When AgCu3In4Te8 [P1, No. 1] is calculated with r2SCAN with spin–orbit coupling (remark: The undoped crystal's own electrons and holes change the coefficient by 10 μV/K or more up to 10¹⁸ per cm³ at 600 K and up to 10¹⁹ at 900 K, and the second set's often at heavier doping and lower temperature too. Those values, of which some even have their sign reversed, hang on the gap, and on giving electrons and holes the same relaxation time. r2SCAN usually makes a gap too narrow. HSE06 gives these bands a gap of 0.75 eV), the intrinsic Seebeck coefficient along the direction of highest electrical conductivity at 300 K is -402 μV K⁻¹, the intrinsic Seebeck coefficient along the direction of highest electrical conductivity at 600 K is -197 μV K⁻¹, the intrinsic Seebeck coefficient along the direction of highest electrical conductivity at 900 K is -148 μV K⁻¹, the S (undoped, second-best conducting axis, 300 K) is -402 μV K⁻¹, the S (undoped, second-best conducting axis, 600 K) is -197 μV K⁻¹ and the S (undoped, second-best conducting axis, 900 K) is -146 μV K⁻¹.